Simulation summary

At the r2SCAN level, La2Sc2Ge2H (I4/mmm) shows a states at the Fermi level per eV per atom of its element (La 5d) of 0.55, a states at the Fermi level per eV per atom of its element (La 4f) of 0.052, a states at the Fermi level per eV per atom of its element (Sc 3d) of 0.90, a states at the Fermi level per eV per atom of its element (Ge 4s) of 0.004, a states at the Fermi level per eV per atom of its element (Ge 4p) of 0.083 and a states at the Fermi level per eV per atom of its element (H 1s) of 0.004. At the r2SCAN level, Ag$_3$GeS$_4$ (I$\bar{4}$2m, no. 121) shows a states at the Fermi level per eV per atom of its element (Ag 4d) of 0.72, a states at the Fermi level per eV per atom of its element (Ge 4s) of 0.008, a states at the Fermi level per eV per atom of its element (Ge 4p) of 0.044 and a states at the Fermi level per eV per atom of its element (S 3p) of 1.29. According to r2SCAN, Y4Ni3Pt (Pmm2) has a states at the Fermi level per eV per atom of its element (Y 4d) of 0.83, a states at the Fermi level per eV per atom of its element (Ni 3d) of 0.36 and a states at the Fermi level per eV per atom of its element (Pt 5d) of 0.14. At the r2SCAN level, La2Cu2Zn15 (R-3m) shows a states at the Fermi level per eV per atom of its element (La 5d) of 1.03, a states at the Fermi level per eV per atom of its element (La 4f) of 0.11, a states at the Fermi level per eV per atom of its element (Cu 3d) of 0.082 and a states at the Fermi level per eV per atom of its element (Zn 3d) of 0.008. At the r2SCAN level, BaMg$_2$Sn$_2$ (P4/nmm, no. 129) shows a states at the Fermi level per eV per atom of its element (Ba 5d) of 0.14, a states at the Fermi level per eV per atom of its element (Sn 5s) of 0.033 and a states at the Fermi level per eV per atom of its element (Sn 5p) of 0.41. At the r2SCAN level, CeNi2As2 (I4/mmm) shows a states at the Fermi level per eV per atom of its element (Ce 5d) of 0.30, a states at the Fermi level per eV per atom of its element (Ce 4f) of 0.46, a states at the Fermi level per eV per atom of its element (Ni 3d) of 0.35, a states at the Fermi level per eV per atom of its element (As 4s) of 0.022 and a states at the Fermi level per eV per atom of its element (As 4p) of 0.17. At the r2SCAN level, SrPdZn4 (Pmma) shows a states at the Fermi level per eV per atom of its element (Sr 4d) of 0.66, a states at the Fermi level per eV per atom of its element (Pd 4d) of 0.15 and a states at the Fermi level per eV per atom of its element (Zn 3d) of 0.007. At the r2SCAN level, Ca$_3$MgO (Pm$\bar{3}$m, no. 221) shows a states at the Fermi level per eV per atom of its element (Ca 3d) of 0.55 and a states at the Fermi level per eV per atom of its element (O 2p) of 0.018. At the r2SCAN level, Pd$_8$Bi$_2$S (Immm, no. 71) shows a states at the Fermi level per eV per atom of its element (Pd 4d) of 0.36, a states at the Fermi level per eV per atom of its element (Bi 6s) of 0.16, a states at the Fermi level per eV per atom of its element (Bi 6p) of 0.45 and a states at the Fermi level per eV per atom of its element (S 3p) of 0.33. According to r2SCAN+rVV10, Hg$_2$SeS (P$\bar{4}$m2, no. 115) has a states at the Fermi level per eV per atom of its element (Hg 5d) of 0.002, a states at the Fermi level per eV per atom of its element (Se 4p) of 0.011 and a states at the Fermi level per eV per atom of its element (S 3p) of 0.008. At the r2SCAN level, ScZr$_2$Ni$_9$ (P4/mmm, no. 123) shows a states at the Fermi level per eV per atom of its element (Sc 3d) of 0.062, a states at the Fermi level per eV per atom of its element (Zr 4d) of 0.084 and a states at the Fermi level per eV per atom of its element (Ni 3d) of 0.40. According to r2SCAN, ZrCo4Al (F-43m) has a states at the Fermi level per eV per atom of its element (Zr 4d) of 0.56, a states at the Fermi level per eV per atom of its element (Co 3d) of 1.39 and a states at the Fermi level per eV per atom of its element (Al 3p) of 0.45. At the r2SCAN level, Y$_3$NiHg$_2$In$_3$ (P$\bar{6}$2m, no. 189) shows a states at the Fermi level per eV per atom of its element (Y 4d) of 0.67, a states at the Fermi level per eV per atom of its element (Ni 3d) of 0.21, a states at the Fermi level per eV per atom of its element (Hg 5d) of 0.023, a states at the Fermi level per eV per atom of its element (In 5s) of 0.015 and a states at the Fermi level per eV per atom of its element (In 5p) of 0.32. According to r2SCAN+rVV10, Y$_6$GeSe$_4$ (Cmcm, no. 63) has a states at the Fermi level per eV per atom of its element (Y 4d) of 0.81, a states at the Fermi level per eV per atom of its element (Ge 4s) of 0.011, a states at the Fermi level per eV per atom of its element (Ge 4p) of 0.097 and a states at the Fermi level per eV per atom of its element (Se 4p) of 0.069. According to r2SCAN, MgGeP (P-3m1) has a states at the Fermi level per eV per atom of its element (Ge 4s) of 0.007, a states at the Fermi level per eV per atom of its element (Ge 4p) of 0.071 and a states at the Fermi level per eV per atom of its element (P 3p) of 0.084. According to r2SCAN, La5Si2Te (I4/mcm) has a states at the Fermi level per eV per atom of its element (La 5d) of 0.81, a states at the Fermi level per eV per atom of its element (La 4f) of 0.074, a states at the Fermi level per eV per atom of its element (Si 3p) of 0.16, a states at the Fermi level per eV per atom of its element (Te 5s) of 0.019 and a states at the Fermi level per eV per atom of its element (Te 5p) of 0.059. At the r2SCAN level, Ba2GeIr3O12 (R-3m) shows a states at the Fermi level per eV per atom of its element (Ba 5d) of 0.020, a states at the Fermi level per eV per atom of its element (Ge 4s) of 0.003, a states at the Fermi level per eV per atom of its element (Ge 4p) of 0.003, a states at the Fermi level per eV per atom of its element (Ir 5d) of 0.28 and a states at the Fermi level per eV per atom of its element (O 2p) of 0.062. According to r2SCAN, ThNi$_5$ (P6/mmm, no. 191) has a states at the Fermi level per eV per atom of its element (Th 6d) of 0.39, a states at the Fermi level per eV per atom of its element (Th 5f) of 0.13 and a states at the Fermi level per eV per atom of its element (Ni 3d) of 0.70. At the r2SCAN level, CaYNi4 (F-43m) shows a states at the Fermi level per eV per atom of its element (Ca 3d) of 0.25, a states at the Fermi level per eV per atom of its element (Y 4d) of 0.55 and a states at the Fermi level per eV per atom of its element (Ni 3d) of 0.99. According to r2SCAN, VMo$_2$Ir$_3$ (Pmmm, no. 47) has a states at the Fermi level per eV per atom of its element (V 3d) of 1.16, a states at the Fermi level per eV per atom of its element (Mo 4d) of 0.65 and a states at the Fermi level per eV per atom of its element (Ir 5d) of 0.43. According to r2SCAN, La$_5$YIn$_6$ (Immm, no. 71) has a states at the Fermi level per eV per atom of its element (La 5d) of 0.59, a states at the Fermi level per eV per atom of its element (La 4f) of 0.062, a states at the Fermi level per eV per atom of its element (Y 4d) of 0.49, a states at the Fermi level per eV per atom of its element (In 5s) of 0.036 and a states at the Fermi level per eV per atom of its element (In 5p) of 0.20. At the r2SCAN level, ZrV$_3$B$_4$ (Pmm2, no. 25) shows a states at the Fermi level per eV per atom of its element (Zr 4d) of 0.36, a states at the Fermi level per eV per atom of its element (V 3d) of 0.61 and a states at the Fermi level per eV per atom of its element (B 2p) of 0.044. According to r2SCAN+U, NiMn$_4$O$_8$ (C2/m, no. 12) has a states at the Fermi level per eV per atom of its element (Ni 3d) of 0.63, a states at the Fermi level per eV per atom of its element (Mn 3d) of 0.22 and a states at the Fermi level per eV per atom of its element (O 2p) of 0.31. According to r2SCAN+rVV10, BaBi5 (Immm) has a states at the Fermi level per eV per atom of its element (Ba 5d) of 0.35, a states at the Fermi level per eV per atom of its element (Bi 6s) of 0.048 and a states at the Fermi level per eV per atom of its element (Bi 6p) of 0.51.